{"compound": "Rb2AlF6", "space_group": "P-3m1", "method": "HSE06 hybrid DFT", "unit-cell volume [Å³]": 146.1, "number of atoms in the cell": 9, "volume per atom [Å³]": 16.23}
{"compound": "Ni3RuSb3", "space_group": "P2_1", "method": "r2SCAN+rVV10", "unit-cell volume [Å³]": 226.5, "number of atoms in the cell": 14}
{"compound": "Li2SnGeS4", "space_group": "Cm", "method": "r2SCAN+rVV10", "unit-cell volume (16 atoms) [Å³]": 337.6}
{"compound": "Ca2AlIn3O8", "space_group": "Pm", "method": "DFT-LDA", "unit-cell volume (14 atoms) [Å³]": 178.2}
{"compound": "MgO", "space_group": "R3m", "method": "DFT (PBEsol)", "unit-cell volume (hexagonal axes, 18 atoms) [Å³]": 214.4}
{"compound": "NiZr7Te14", "space_group": "P3", "method": "r2SCAN meta-GGA", "unit-cell volume [Å³]": 666.8, "number of atoms in the cell": 22}
{"compound": "Mg7Fe(O2)8", "space_group": "R-3", "method": "r2SCAN meta-GGA", "unit-cell volume (hexagonal axes) [Å³]": 682.6, "number of formula units Z": 3}
{"compound": "Sr3AsN", "space_group": "Pm-3m", "method": "DFT (PBE)", "unit-cell volume [Å³]": 133.7, "number of formula units Z": 1}
{"compound": "AgAl7", "space_group": "P4/mmm", "method": "r2SCAN meta-GGA", "unit-cell volume [Å³]": 129.3, "number of formula units Z": 1, "volume per atom [Å³]": 16.16}
{"compound": "CoPt", "space_group": "I4_1/amd", "method": "r2SCAN meta-GGA", "unit-cell volume [Å³]": 106.9, "number of atoms in the cell": 8, "volume per atom [Å³]": 13.36}
{"compound": "W5MoAl2", "space_group": "P-4m2", "method": "EAM (force field)", "unit-cell volume [Å³]": 133.9, "number of formula units Z": 1}
{"compound": "InGa4P4Sb", "space_group": "R3m", "method": "DFT (PBEsol)", "unit-cell volume (hexagonal axes) [Å³]": 683.0, "number of atoms in the cell": 30, "volume per atom [Å³]": 22.77}